According to DFT (PBEsol), As₄GeS₈ (space group F4̄3m) (at 3 GPa) has an onset of strong absorption (10 per μm) of 1.570 eV, a reflectance at 589 nm of 38.85 %, a refractive index at 589 nm of 4.228, an extinction coefficient at 589 nm of 0.570, a refractive index at 193 nm of 1.345 and an extinction coefficient at 193 nm of 2.243. According to r2SCAN + SOC, electrons in Mg₂HgCdSe₄ (space group I4̄2m) has a highest power factor over relaxation time (300 K) of 1.6 ×10¹⁰ W/(m K² s), a highest power factor over relaxation time (600 K) of 4.2 ×10¹⁰ W/(m K² s) and a highest power factor over relaxation time (900 K) of 7.6 ×10¹⁰ W/(m K² s). According to r2SCAN+rVV10, SrLaSbTe (space group R3m) has a nearest neighbours (La–Sb) of 3.20 Å, a nearest neighbours (Sr–Sb) of 3.33 Å and a nearest neighbours (La–Te) of 3.34 Å. At the r2SCAN+rVV10 level, TlRhO₂ (space group P2₁/m) shows an exfoliation energy of 28.9 meV/Å², an exfoliation energy of 61 meV/atom and a layer ionisation energy of 3.58 eV. At the DFT (r2SCAN) level, Li₂S₅O₁₆ (space group C2/c) shows a mean electron mass of 1.00 m_e. According to GW (G₀W₀@r2SCAN), K₃SF (space group Pm3̄m) has a calculated smallest direct gap of 4.615 eV and a median energy of the optical transitions of 8.325 eV. At the r2SCAN shifted to the HSE06 gap level, Ra₂Rh₃O₈ (space group P1̄) shows a calculated onset above band gap of 0.11 eV, an onset of direct absorption at 10 per μm of 1.63 eV, a direct absorption at 589 nm of 44 per μm and an efficiency of an ideal solar cell 0.5 μm thick by direct absorption of 27.5 %. According to DFT (r2SCAN), YFeC₂ (space group P4/nmm) (on the lattice of LuFeC2) (remark: doubtful) has an orbital moment of the most magnetic element of 0.042 μB. At the DFT (r2SCAN) level, the Bi 4f core level of Bi2Fe4O9 (space group Pbam) (reference: bismuth, in space group 166) shows a binding energy from the valence band top of 157.62 eV, a binding energy shift of 0.62 eV, an initial state part of the shift of -0.54 eV and a screening part of the shift of 1.16 eV. At the r2SCAN+rVV10 level, Rb₂Mg₂InCl₇ (space group I4/mmm) shows a quadrupole coupling size (Mg) of 1.28 MHz, a highest NQR line (Mg) of 0.383 MHz, a field gradient Vzz (In) of 0.25 ×10²¹ V/m², a field gradient's asymmetry (In) of 0.00, a quadrupole coupling size (In) of 4.64 MHz and a highest NQR line (In) of 0.774 MHz. According to hybrid DFT (HSE06), LiInSe₂ (space group R3̄m) has a calculated least direct gap of 1.87 eV. Measurements on LiInSe2 (orthorhombic, Pna21) find a band gap of 2.86 eV (direct). At the r2SCAN + SOC level, holes in CuAl(SO₄)₂ (space group C2/m) (remark: The holes are so heavy that they may hop rather than move in bands, which the calculation assumes) shows a Seebeck coefficient at 300 K (doping 1e+18 per cm³) of 804 μV/K, a Seebeck coefficient at 300 K (doping 1e+19 per cm³) of 606 μV/K, a Seebeck coefficient at 300 K (doping 1e+20 per cm³) of 407 μV/K and a Seebeck coefficient at 300 K (doping 1e+21 per cm³) of 205 μV/K. According to DFT (r2SCAN), Ca₃YIn₄ (space group P4/mmm) has a density of 4.99 g/cm³, an energy above competing phases of 4 meV/atom, a cohesive energy of 3.09 eV/atom and a states at Fermi level of 0.47 per eV per atom. According to r2SCAN+U, CoP₃O₉ (space group P1̄) has a net moment of 0.00 μB/atom. According to TM, a neutral Te antisite on the Pt site (next to 3 Se and 3 Te) in PtSeTe (space group P3̄m1) (36-atom cell, from the pure elements) (remark: doubtful: it includes the strain energy of another functional's geometry) has a defect formation energy of 1.51 eV. According to GW (G₀W₀@r2SCAN), In2AlP3 (space group I-4m2) (start: r²SCAN) has a calculated band gap of 2.23 eV.